Computed values

Within PBE, B1 RbBr is found to have a volume of the conventional unit cell of 345.7 Å³ and a number of atoms in the cell of 8.
B2 PdCu (space group Pm3̄m) was studied in MACE-MPA-0 (machine-learned potential), where its volume of the conventional unit cell (2 atoms) equals 27.63 Å³ and its volume per atom equals 13.81 Å³.
Within optPBE-vdW, YScCu₂Te₄ (space group P2/m) is found to have a volume of the conventional unit cell of 224.0 Å³ and a number of atoms in the cell of 8.
YTeSe₂O (space group P4/nmm) was studied in PBEsol, where its volume of the conventional unit cell equals 216.2 Å³ and its number of formula units Z equals 2.